{"compound": "Al₄Ir₃Fe", "space_group": "I4/mmm, tetragonal", "method": "DFT-r2SCAN", "450 nm reflectance [%]": 39, "550 nm reflectance [%]": 44, "633 nm reflectance [%]": 44, "650 nm reflectance [%]": 44}